First-principles data

With hybrid DFT (HSE06), we obtain for BaHfBi2 in R-3m a lowest Γ-point phonon frequency excluding acoustic modes (imaginary reported as negative) of 70.99 cm^-1.

Calculations on CuAlSe2 (copper aluminum selenide) in R3m, #160 with rVV10 yield a lowest Γ-point phonon frequency excluding acoustic modes (imaginary reported as negative) of 49.20 cm^-1, a mean κ_lat (T = 300 K) of 3.533 W/mK and an isotopically pure lattice thermal conductivity κ_pure at 300 K, averaged over x, y and z of 3.573 W/mK.

With MACE-MPA-0 (machine-learned potential), we obtain for LaPt4Si (lanthanum platinum silicide) in Cmmm, #65 a lowest Γ-point phonon frequency excluding acoustic modes (imaginary reported as negative) of 26.74 cm^-1.

With hybrid DFT (HSE06), we obtain for TiMo2GaC2 (titanium molybdenum gallium carbide) in P63/mmc, #194 a lowest Γ-point phonon frequency excluding acoustic modes (imaginary reported as negative) of 70.99 cm^-1.

Calculations on Mg6PtGa2 in P-62m with DFT-PBEsol yield a lowest Γ-point phonon frequency excluding acoustic modes (imaginary reported as negative) of 55.70 cm^-1.

Calculations on intermetallic HfPt2Ga in P63/mmc, #194 (biaxial ε_∥ = +0.75%, (11-20) plane) with DFT-PBEsol yield a lowest Γ-point phonon frequency excluding acoustic modes (imaginary reported as negative) of 61.89 cm^-1.

With EAM (force field), we obtain for intermetallic Fe2Co3Pt in P-3m1, #164 a lowest Γ-point phonon frequency excluding acoustic modes (imaginary reported as negative) of 122.3 cm^-1.

With MACE-MPA-0 (machine-learned potential), we obtain for intermetallic Ca2AuAl7 in P-4m2, #115 a lowest Γ-point phonon frequency excluding acoustic modes (imaginary reported as negative) of 50.11 cm^-1.

Calculations on intermetallic MoPd3 in P63/mmc, #194 with DFT-PBEsol yield a lowest Γ-point phonon frequency excluding acoustic modes (imaginary reported as negative) of 98.95 cm^-1.

Calculations on CaBi2ZrO6 (calcium bismuth zirconium oxide) in R3, #146 with r2SCAN+D3(BJ) yield a lowest Γ-point phonon frequency excluding acoustic modes (imaginary reported as negative) of 75.18 cm^-1, an orientationally averaged electronic relative permittivity ε_r,∞ of 5.163, a directionally averaged long-wavelength refractive index of 2.272 and a birefringence Δn (n_e − n_o) of -0.070.

Calculations on MgGeN2 in I-42d with MACE-MPA-0 (machine-learned potential) yield a lowest Γ-point phonon frequency excluding acoustic modes (imaginary reported as negative) of 227.6 cm^-1.

Calculations on LuSbO4 in C2/m, #12 with DFT-PBEsol yield a lowest Γ-point phonon frequency excluding acoustic modes (imaginary reported as negative) of 78.18 cm^-1, an orientationally averaged electronic relative permittivity ε_r,∞ of 3.833 and a directionally averaged long-wavelength refractive index of 1.958.